Calculated properties

According to r2SCAN+rVV10 with HSE06 band edges, Fm$\bar{3}$m KCl(100)/P$\bar{3}$m1 Mg$_3$Sb$_2$(10$\bar{1}$1) has a valence offset (film less substrate) of -4.50 eV and a conduction offset (film less substrate) of 1.58 eV.
At the r2SCAN+rVV10 level, C$_{18}$H$_{38}$N$_4$O$_7$ (C2) shows an electrons per atom (filled shells, C 2p) of 2.8, a band centre from the valence band top (filled shells, C 2p) of -4.50 eV, an electrons per atom (filled shells, H 1s) of 0.7, a band centre from the valence band top (filled shells, H 1s) of -5.27 eV, an electrons per atom (filled shells, O 2p) of 4.8 and a band centre from the valence band top (filled shells, O 2p) of -2.79 eV.
At the DFT-HSE06 level, Zr$_4$GeC$_3$ (P6$_3$/mmc) shows a calculated band gap of 0.0 eV.
According to r2SCAN+SOC, holes in Lu$_2$MoO$_6$ (C2/c) has a Seebeck coefficient at 900 K (doping 1e+18 per cm³) of 727 μV/K, a Seebeck coefficient at 900 K (doping 1e+19 per cm³) of 529 μV/K, a Seebeck coefficient at 900 K (doping 1e+20 per cm³) of 330 μV/K and a Seebeck coefficient at 900 K (doping 1e+21 per cm³) of 130 μV/K.
At the r2SCAN+rVV10 level, La$_4$As$_2$SeS (Imma) shows a field gradient Vzz (Se) of 1.61 ×10²¹ V/m², a field gradient's asymmetry (Se) of 0.26, a field gradient Vzz (S) of 0.64 ×10²¹ V/m², a field gradient's asymmetry (S) of 0.19, a quadrupole coupling size (S) of 1.07 MHz and a highest NQR line (S) of 0.538 MHz.
According to DFT-r2SCAN, NbO2F (P-1) has an energy above hull of 95 meV/atom, a cohesive energy of 6.25 eV/atom and a density of 3.93 g/cm³. In the lab, NbO2F (cubic, Pm-3m) shows a density of 4 g/cm³ (298 K).
At the r2SCAN+rVV10 level, ZrTaSe$_4$ (P2/m) shows a unscreened plasma energy of free electrons of 3.40 eV, a least unscreened plasma energy over polarisations of 1.12 eV, a lowest plasmon of 19.86 eV, a sunlight absorbed by an opaque piece of 61 %, a daylight through a 10 nm film of 48 % and a width of hyperbolic range of 0.50 eV.
According to r2SCAN+rVV10, C12H12N2O4S2 (C2/c) has an electron density of states mass of 5.5 m_e, an effective density of conduction states at 300 K of 3.2e+20 per cm³, a distance to the next conduction band of 0.00 eV, a hole mass of 13 m_e, a hole density of states mass of 7.6 m_e and an effective density of valence states at 300 K of 5.2e+20 per cm³.
At the r2SCAN+rVV10 with HSE06 band edges level, Cmc2$_1$ Si$_2$N$_2$O(110)/Pca2$_1$ HfO$_2$(100) shows a valence offset (film less substrate) of 1.48 eV and a conduction offset (film less substrate) of 2.09 eV.
According to DFT (LDA), KNaI2Cl4 (P-1) (remark: doubtful: it includes the strain energy of another functional's geometry) has a formation energy of -1.3 eV per atom.
According to MS0, the Ga$_\text{Au}$ defect in YAuAl (Pnma) (1 out of 8) has a density of states within about 0.4 eV of the Fermi level of 0.482 states/eV per atom.
According to DFT-r2SCAN, CePdAl (P$\bar{6}$2m) has a resistivity times mean free path along worst axis of 28.6 ×10⁻¹⁶ Ω m² and a spin polarisation of current of -33 %.
According to r2SCAN+rVV10, Zn$_4$Sb$_5$I (I$\bar{4}$) has a density of 5.52 g/cm³, an energy above competing phases of 33 meV/atom and a cohesive energy of 2.33 eV/atom.
At the r2SCAN+rVV10 level, C34H20CaO8 (P-1) shows an electron mass (at 7° from a) of 5.9 m_e, an electron mass (at 24° from [1−1−1]) of 16 m_e and an electron mass (at 7° from [01−1]) of 38 m_e.
According to r2SCAN+rVV10 shifted to the HSE06 gap, BiIn$_2$Se$_4$ (I4/m) has a refractive index at long wavelengths of 2.87, an electronic permittivity of 8.21, a refractive index at 589 nm of 3.28, a birefringence at long wavelengths of 0.285, a birefringence at 589 nm of 0.684 and an onset of direct absorption at 1 per μm of 1.74 eV.
At the r2SCAN with HSE06 band edges level, Al on Be's site in Be2TeS (I-42d) shows a unpaired electrons (charge +1) of 0.00, a unpaired electrons (charge 0) of 1 and a unpaired electrons (charge -1) of 0.00.